According to r2SCAN, CaMnGe [P4/nmm] (at 300 K) has a κL along a in a single 100 nm grain of 5.6 W m-1 K-1, a single-grain lattice thermal conductivity κl (b axis, 100 nm grain) of 5.6 W m-1 K-1 and a lattice thermal conductivity along the c axis within a single 100 nm grain of 3.1 W m-1 K-1. At the r2SCAN+U level, Sr₄CrMoO₈ [C2/m] (for T = 600 K) shows a κL along a in a single 100 nm grain of 2.6 W m-1 K-1, a single-grain lattice thermal conductivity κl (b axis, 100 nm grain) of 2.1 W m-1 K-1 and a lattice thermal conductivity along the c axis within a single 100 nm grain of 2.6 W m-1 K-1. According to r2SCAN, Ca₆CoN₅ [P6₃/mcm] (for T = 300 K) has a κL along a in a single 100 nm grain of 3.8 W m-1 K-1, a single-grain lattice thermal conductivity κl (b axis, 100 nm grain) of 3.8 W m-1 K-1 and a lattice thermal conductivity along the c axis within a single 100 nm grain of 3.9 W m-1 K-1. At the r2SCAN level, RhAsP [P2₁/c] (for T = 600 K) shows a κL along a in a single 100 nm grain of 9.3 W m-1 K-1, a single-grain lattice thermal conductivity κl (b axis, 100 nm grain) of 11 W m-1 K-1 and a lattice thermal conductivity along the c axis within a single 100 nm grain of 10 W m-1 K-1. According to r2SCAN, Ag2W2O7 [P-1] (at 300 K) has a κL along a in a single 100 nm grain of 1.2 W m-1 K-1, a single-grain lattice thermal conductivity κl (b axis, 100 nm grain) of 0.96 W m-1 K-1 and a lattice thermal conductivity along the c axis within a single 100 nm grain of 1.1 W m-1 K-1. According to r2SCAN+rVV10, SrP [P-62m] (at 300 K) has a κL along a in a single 100 nm grain of 3.4 W m-1 K-1, a single-grain lattice thermal conductivity κl (b axis, 100 nm grain) of 3.4 W m-1 K-1 and a lattice thermal conductivity along the c axis within a single 100 nm grain of 3.8 W m-1 K-1. According to r2SCAN+rVV10, Cs₃Sr₂UTe₆ [C2/m] (for T = 300 K) has a κL along a in a single 100 nm grain of 0.98 W m-1 K-1, a single-grain lattice thermal conductivity κl (b axis, 100 nm grain) of 0.83 W m-1 K-1 and a lattice thermal conductivity along the c axis within a single 100 nm grain of 0.96 W m-1 K-1. According to r2SCAN, CaBe₂P₂ [P3̄m1] (for T = 300 K) has a κL along a in a single 100 nm grain of 18 W m-1 K-1, a single-grain lattice thermal conductivity κl (b axis, 100 nm grain) of 18 W m-1 K-1 and a lattice thermal conductivity along the c axis within a single 100 nm grain of 11 W m-1 K-1. According to r2SCAN, BaMg₂Ga₂N₄ [Cm] (for T = 600 K) has a κL along a in a single 100 nm grain of 2.2 W m-1 K-1, a single-grain lattice thermal conductivity κl (b axis, 100 nm grain) of 4.2 W m-1 K-1 and a lattice thermal conductivity along the c axis within a single 100 nm grain of 2.1 W m-1 K-1. According to r2SCAN+rVV10, SnGeTe₃ [P3̄1m] (for T = 600 K) (remark: metallic, and in good metals electrons carry most of the heat; the lattice part leaves out scattering by electrons, so may be too high) has a κL along a in a single 100 nm grain of 0.98 W m-1 K-1, a single-grain lattice thermal conductivity κl (b axis, 100 nm grain) of 0.98 W m-1 K-1 and a lattice thermal conductivity along the c axis within a single 100 nm grain of 0.40 W m-1 K-1. At the r2SCAN+rVV10 level, FeNbS₅ [P2₁/m] (for T = 300 K) (remark: metallic, and in good metals electrons carry most of the heat; the lattice part leaves out scattering by electrons, so may be too high) shows a κL along a in a single 100 nm grain of 1.2 W m-1 K-1, a single-grain lattice thermal conductivity κl (b axis, 100 nm grain) of 8.1 W m-1 K-1 and a lattice thermal conductivity along the c axis within a single 100 nm grain of 1.3 W m-1 K-1. According to r2SCAN, BaTa₂O₆ [C2/m] (for T = 600 K) has a κL along a in a single 100 nm grain of 1.6 W m-1 K-1, a single-grain lattice thermal conductivity κl (b axis, 100 nm grain) of 3.0 W m-1 K-1 and a lattice thermal conductivity along the c axis within a single 100 nm grain of 1.3 W m-1 K-1. According to r2SCAN, Sr₂V₂O₇ [P1̄] (for T = 300 K) has a κL along a in a single 100 nm grain of 1.8 W m-1 K-1, a single-grain lattice thermal conductivity κl (b axis, 100 nm grain) of 1.4 W m-1 K-1 and a lattice thermal conductivity along the c axis within a single 100 nm grain of 1.4 W m-1 K-1. According to r2SCAN, CoP2 [P21/c] (at 600 K) has a κL along a in a single 100 nm grain of 16 W m-1 K-1, a single-grain lattice thermal conductivity κl (b axis, 100 nm grain) of 20 W m-1 K-1 and a lattice thermal conductivity along the c axis within a single 100 nm grain of 18 W m-1 K-1. According to r2SCAN, Dy2OS2 [P21/c] (at 300 K) has a κL along a in a single 100 nm grain of 2.2 W m-1 K-1, a single-grain lattice thermal conductivity κl (b axis, 100 nm grain) of 2.8 W m-1 K-1 and a lattice thermal conductivity along the c axis within a single 100 nm grain of 2.5 W m-1 K-1. According to r2SCAN, K₂PdS₂ [Immm] (for T = 300 K) has a κL along a in a single 100 nm grain of 5.7 W m-1 K-1, a single-grain lattice thermal conductivity κl (b axis, 100 nm grain) of 1.4 W m-1 K-1 and a lattice thermal conductivity along the c axis within a single 100 nm grain of 1.4 W m-1 K-1. According to r2SCAN, rhombohedral Lu₆UO₁₂ (for T = 300 K) has a κL along a in a single 100 nm grain of 2.8 W m-1 K-1, a single-grain lattice thermal conductivity κl (b axis, 100 nm grain) of 2.8 W m-1 K-1 and a lattice thermal conductivity along the c axis within a single 100 nm grain of 3.8 W m-1 K-1. At the r2SCAN level, Gd₂O₂Te [I4/mmm] (for T = 300 K) shows a κL along a in a single 100 nm grain of 5.5 W m-1 K-1, a single-grain lattice thermal conductivity κl (b axis, 100 nm grain) of 5.5 W m-1 K-1 and a lattice thermal conductivity along the c axis within a single 100 nm grain of 1.2 W m-1 K-1. According to r2SCAN, AlP [P42/mnm] (at 300 K) has a κL along a in a single 100 nm grain of 19 W m-1 K-1, a single-grain lattice thermal conductivity κl (b axis, 100 nm grain) of 19 W m-1 K-1 and a lattice thermal conductivity along the c axis within a single 100 nm grain of 28 W m-1 K-1. At the r2SCAN level, Hf2N2Se [P-3m1] (at 600 K) shows a κL along a in a single 100 nm grain of 6.8 W m-1 K-1, a single-grain lattice thermal conductivity κl (b axis, 100 nm grain) of 6.8 W m-1 K-1 and a lattice thermal conductivity along the c axis within a single 100 nm grain of 2.8 W m-1 K-1. At the r2SCAN level, BaMg₃TiN₄ [Cm] (for T = 300 K) shows a κL along a in a single 100 nm grain of 4.2 W m-1 K-1, a single-grain lattice thermal conductivity κl (b axis, 100 nm grain) of 8.0 W m-1 K-1 and a lattice thermal conductivity along the c axis within a single 100 nm grain of 4.1 W m-1 K-1. According to r2SCAN, PrB3O6 [C2/c] (at 300 K) has a κL along a in a single 100 nm grain of 5.9 W m-1 K-1, a single-grain lattice thermal conductivity κl (b axis, 100 nm grain) of 2.8 W m-1 K-1 and a lattice thermal conductivity along the c axis within a single 100 nm grain of 3.1 W m-1 K-1. At the r2SCAN+rVV10 level, CdZnTeSe [Cc] (for T = 300 K) shows a κL along a in a single 100 nm grain of 2.4 W m-1 K-1, a single-grain lattice thermal conductivity κl (b axis, 100 nm grain) of 2.4 W m-1 K-1 and a lattice thermal conductivity along the c axis within a single 100 nm grain of 2.4 W m-1 K-1. According to r2SCAN+U, InCrSbO6 [P42nm] (at 300 K) has a κL along a in a single 100 nm grain of 8.5 W m-1 K-1, a single-grain lattice thermal conductivity κl (b axis, 100 nm grain) of 8.5 W m-1 K-1 and a lattice thermal conductivity along the c axis within a single 100 nm grain of 7.0 W m-1 K-1. According to r2SCAN+rVV10, LaBiSe₃ [P2₁/m] (for T = 300 K) has a κL along a in a single 100 nm grain of 0.68 W m-1 K-1, a single-grain lattice thermal conductivity κl (b axis, 100 nm grain) of 1.4 W m-1 K-1 and a lattice thermal conductivity along the c axis within a single 100 nm grain of 0.97 W m-1 K-1. At the r2SCAN level, Y₂BiIrO₈ [Cmmm] (for T = 600 K) shows a κL along a in a single 100 nm grain of 4.4 W m-1 K-1, a single-grain lattice thermal conductivity κl (b axis, 100 nm grain) of 3.4 W m-1 K-1 and a lattice thermal conductivity along the c axis within a single 100 nm grain of 6.6 W m-1 K-1. At the r2SCAN+rVV10 level, GeP₂S₆ [R3] (for T = 300 K) shows a κL along a in a single 100 nm grain of 4.8 W m-1 K-1, a single-grain lattice thermal conductivity κl (b axis, 100 nm grain) of 4.8 W m-1 K-1 and a lattice thermal conductivity along the c axis within a single 100 nm grain of 1.0 W m-1 K-1. At the r2SCAN+U level, layered LiCoO2 [R-3m] (at 300 K) shows a κL along a in a single 100 nm grain of 30 W m-1 K-1, a single-grain lattice thermal conductivity κl (b axis, 100 nm grain) of 30 W m-1 K-1 and a lattice thermal conductivity along the c axis within a single 100 nm grain of 4.9 W m-1 K-1. At the r2SCAN level, RbNaTiO3 [C2/c] (at 300 K) shows a κL along a in a single 100 nm grain of 2.7 W m-1 K-1, a single-grain lattice thermal conductivity κl (b axis, 100 nm grain) of 2.2 W m-1 K-1 and a lattice thermal conductivity along the c axis within a single 100 nm grain of 6.2 W m-1 K-1. At the r2SCAN level, AgPd(SO₄)₂ [C2/m] (for T = 300 K) shows a lattice thermal conductivity along the c axis within a single 100 nm grain of 0.86 W m-1 K-1. According to r2SCAN+U, ZnNi₄O₅ [Immm] (for T = 600 K) has a κL along a in a single 100 nm grain of 6.5 W m-1 K-1, a single-grain lattice thermal conductivity κl (b axis, 100 nm grain) of 5.9 W m-1 K-1 and a lattice thermal conductivity along the c axis within a single 100 nm grain of 5.1 W m-1 K-1. According to r2SCAN, Al₂GeO₄ [Ama2] (for T = 300 K) has a κL along a in a single 100 nm grain of 6.0 W m-1 K-1, a single-grain lattice thermal conductivity κl (b axis, 100 nm grain) of 5.6 W m-1 K-1 and a lattice thermal conductivity along the c axis within a single 100 nm grain of 8.4 W m-1 K-1.